DFT results

According to optB86b-vdW, B2 YAg has a unit cell volume of 46.82 Å³, a number of formula units Z of 1 and a volume per atom of 23.41 Å³.

According to r2SCAN meta-GGA, CsBi2F7 (space group No. 65) has a unit cell volume of 392.9 Å³ and a number of atoms in the cell of 20.

According to EAM (force field), TiAgAl3 (space group P3m1) has a unit cell volume of 99.60 Å³ and a number of atoms in the cell of 5.

At the SevenNet-l3i5 (machine-learned potential) level, sodium bismuth fluoride (space group No. 141) shows a unit-cell volume of 351.3 Å³ and a number of formula units Z of 4.